GGA-PBEsol gives C$_2$Ge$_5$Si$_5$ (space group P3m1) a volume of the unit cell (12 atoms) of 214.0 Å³. r2SCANh gives CaNi3O7 (space group R-3) a cell volume V (hexagonal axes) of 731.9 Å³ and a number of formula units Z of 6. GGA-PBEsol gives 2H-NiAgO$_2$ (space group P6$_3$/mmc) a unit cell volume (8 atoms) of 88.93 Å³. GGA-PBEsol predicts that HfSnSi2O8 (space group Pm) has a volume of the conventional unit cell (12 atoms) of 120.2 Å³. r2SCAN meta-GGA gives Mg23ZnSb4As4N8 (space group P4/mmm) a cell volume V of 623.6 Å³, a number of formula units Z of 1 and a volume per atom of 15.59 Å³. r2SCAN+rVV10 gives ZrBaN$_2$ (space group P4/nmm) a unit cell volume of 144.9 Å³ and a number of atoms in the cell of 8. GGA-PBEsol gives SnCo$_2$Mn (space group Fm-3m) a volume of the unit cell (16 atoms) of 205.4 Å³. MACE-MPA-0 (machine-learned potential) predicts that SnTeO$_5$ (space group Pnma) has a unit cell volume (Z = 4) of 533.2 Å³. PET-OMAD-S (machine-learned potential) gives In$_2$YTe$_2$S$_2$ (space group Cm) a cell volume V of 383.6 Å³ and a number of atoms in the cell of 14. PET-OMat-S (machine-learned potential) gives Ga$_2$RuMnGd (space group I-4m2) a volume of the conventional unit cell of 179.0 Å³ and a number of atoms in the cell of 10. PET-MAD (a learned potential that was trained on r2SCAN), at its own relaxed structure and not DFT's predicts that Cd3As2 (space group I41/acd) has a cell volume of 4125 Å³ and a number of formula units Z of 32. HISS predicts that Bi$_2$Sc$_4$AsTe (space group Cmmm) has a cell volume V of 396.7 Å³ and a number of atoms in the cell of 16. r2SCAN+rVV10 gives AgLaOTe (space group P4/nmm) a unit cell volume of 175.8 Å³ and a number of formula units Z of 2. LAK predicts that SnGaPt$_4$ (space group P4/mmm) has a unit cell volume (6 atoms) of 112.7 Å³. r2SCAN meta-GGA predicts that MnCo3Al4 (space group P4/mmm) has a unit cell volume of 94.88 Å³, a number of formula units Z of 1 and a volume per atom of 11.86 Å³. GFN1-xTB (tight binding) predicts that In8PAs7 (space group Pm) has a cell volume (16 atoms) of 446.3 Å³ and a volume per atom of 27.90 Å³. GGA-PBEsol gives Ba2Sr2Ti2Te3Se5 (space group P1) a volume of the conventional unit cell of 444.0 Å³, a number of formula units Z of 1 and a volume per atom of 31.72 Å³. r2SCAN meta-GGA predicts that NaCl-type HfC has a conventional cell volume (8 atoms) of 99.93 Å³. HSEsol predicts that BiTlS$_2$ (space group R-3m) has a volume of the unit cell (hexagonal axes, Z = 3) of 314.8 Å³. r2SCAN meta-GGA gives YB6 (space group Pm-3m) a unit-cell volume (7 atoms) of 68.39 Å³. r2SCAN meta-GGA predicts that Rb$_2$SeI$_6$ (space group Fm-3m) has a unit cell volume of 1522 Å³ and a number of atoms in the cell of 36. r2SCAN meta-GGA gives SrLaTiO4 (space group C2/m) a conventional cell volume of 387.5 Å³ and a number of formula units Z of 4. GGA-PBEsol gives cubic TiCaO$_3$ a unit cell volume (5 atoms) of 56.82 Å³. MACE-MPA-0 (machine-learned potential) gives CoCuIn3 (space group P3m1) a unit cell volume (5 atoms) of 93.20 Å³ and a volume per atom of 18.64 Å³.